MgCd3Te4 in P-43m, tellurium vacancy, at the defect's most favorable μ limit; r2SCAN+rVV10 with HSE06 band edges (remark: further charges may be stable); formation energy (charge +2, Fermi level at VBM) 0.13 eV; formation energy (charge +1, Fermi level at VBM) 1.59 eV; formation energy (charge 0, Fermi level at VBM) 2.08 eV; formation energy (charge -1, Fermi level at VBM) 3.85 eV; formation energy (charge -2, Fermi level at VBM) 5.62 eV; formation energy (charge -3, Fermi level at VBM) 8.55 eV
Sr2GaNbO6 in I4/m, hydrogen at an interstitial site, at the defect's most favorable μ limit; r2SCAN with HSE06 band edges; formation energy (charge +1, Fermi level at VBM) -1.31 eV; formation energy (charge -1, Fermi level at VBM) 6.42 eV
GaAl2N3 in Cc, Al on Ga's site, in the growth that favours it most; r2SCAN with HSE06 band edges; formation energy (charge 0, Fermi level at VBM) -0.01 eV
1T-PtS2, substitutional chlorine on the sulfur site, at the defect's most favorable μ limit; r2SCAN+rVV10 with HSE06 band edges; formation energy (charge +1, Fermi level at VBM) 0.79 eV; formation energy (charge 0, Fermi level at VBM) 1.56 eV; formation energy (charge -1, Fermi level at VBM) 3.11 eV; formation energy (charge -2, Fermi level at VBM) 4.66 eV
Zn2GaPN4 in I-4, substitutional europium on the zinc site, 2c site (0, 0.5, 0.25), in equilibrium with the host's decomposition products; r2SCAN with HSE06 band edges; formation energy (charge +2, Fermi level at VBM) 1.61 eV; formation energy (charge +1, Fermi level at VBM) 0.98 eV; formation energy (charge 0, Fermi level at VBM) 2.87 eV
Ba3Al4O9 in P-1, substitutional magnesium on the aluminum site, Wyckoff position 2i (0.41, 0.18, 0.81), at the chemical potential limit that most favours the defect; r2SCAN with HSE06 band edges (remark: further charges may be stable); formation energy (charge +1, Fermi level at VBM) 1.76 eV; formation energy (charge 0, Fermi level at VBM) 1.50 eV; formation energy (charge -1, Fermi level at VBM) 2.92 eV
RuAsSe in P21, ruthenium vacancy, at (0.22, 0.5, 0.96) on Wyckoff site 2a, growth optimized to form this defect; r2SCAN with HSE06 band edges (remark: further charges may be stable); formation energy (charge +2, Fermi level at VBM) 1.99 eV; formation energy (charge 0, Fermi level at VBM) 1.90 eV; formation energy (charge -1, Fermi level at VBM) 2.72 eV; formation energy (charge -2, Fermi level at VBM) 3.68 eV
CuC3NH4I in P-1, substitutional sulfur on the nitrogen site, reservoirs: phases into which the host would decompose; r2SCAN+rVV10 with HSE06 band edges; formation energy (charge -1, Fermi level at VBM) 3.11 eV